Calculated properties

Q: What does MACE-MPA-0 (machine-learned potential) give for Cs2CdPbO4 [P2/m]?
A: The cell volume V is 149.8 Å³ and the number of atoms in the cell is 8.

Q: What does r2SCAN+U give for Ca3Mg2Fe(CO3)6 [P-1]?
A: The cell volume V is 322.5 Å³, the number of formula units Z is 1 and the volume per atom is 10.75 Å³.

Q: What does r2SCAN+rVV10 give for SrBiTaO4F2 [Pc]?
A: The cell volume V (18 atoms) is 243.9 Å³ and the volume per atom is 13.55 Å³.

Task: estimate the PET-OMat-S (machine-learned potential) result for Si3GeCSn [Cm].
Answer: cell volume V 460.9 Å³ and number of formula units Z 4

Task: estimate the r2SCAN result for ordered Sr0.2Ca0.8O [C2/m].
Answer: cell volume V 289.2 Å³ and number of atoms in the cell 20

Q: What does r2SCAN+rVV10 give for Sr2GeN2 [Cmce]?
A: The cell volume V is 741.6 Å³, the number of formula units Z is 8 and the volume per atom is 18.54 Å³.

Q: What does r2SCAN give for Ag2PdO2 [C2/m]?
A: The cell volume V (10 atoms) is 135.4 Å³ and the volume per atom is 13.54 Å³.

Task: estimate the r2SCAN result for Y5CuSe4 [C2/m].
Answer: cell volume V 479.6 Å³, number of formula units Z 2 and volume per atom 23.98 Å³

Q: What does r2SCAN+rVV10 give for IrTeCl [C2/m]?
A: The cell volume V (Z = 4) is 283.6 Å³.

Task: estimate the GFN1-xTB (tight binding) result for carbon [Cmcm].
Answer: cell volume V (24 atoms) 144.5 Å³ and volume per atom 6.023 Å³

Q: What does PET-OMat-S (machine-learned potential) give for Hg2ZnCdTe4 [I-42m]?
A: The cell volume V is 556.7 Å³ and the number of formula units Z is 2.

Task: estimate the PET-OMAD-S (machine-learned potential) result for monoclinic digallium trisulfide [Cc].
Answer: cell volume V 426.6 Å³ and number of formula units Z 4

Task: estimate the rVV10 result for Sn2SiGeSe8 [P-1] (remark: doubtful: it relaxed to a cell whose proportions differ from the given one's by over 8%).
Answer: cell volume V 301.4 Å³ and number of atoms in the cell 12

Q: What does optPBE-vdW give for RbCdSbBr6 [P312]?
A: The cell volume V is 341.2 Å³, the number of formula units Z is 1 and the volume per atom is 37.91 Å³.

Task: estimate the r2SCAN result for CaBi2TiO6 [P-6m2].
Answer: cell volume V (10 atoms) 150.7 Å³

Task: estimate the r2SCAN result for CsTeClF6 [R3m].
Answer: cell volume V (hexagonal axes, 27 atoms) 656.1 Å³